Formula, Symmetry, System, Functional, Remark, top zone-centre optical mode [1/cm]
Ge2SnS2Te, "P3m1, no. 156", -, DFT-PBEsol, without LO-TO splitting, 241
fluorite-type HgF2, -, -, rev-vdW-DF2, without LO-TO splitting, 238
Sc2Co, "I4/mcm, no. 140", cell parameters taken from Nb2Co, DFT-HSE06, without LO-TO splitting, 315
Y4Te2SeS4, "C2/m, no. 12", -, r²SCAN+rVV10, without LO-TO splitting, 324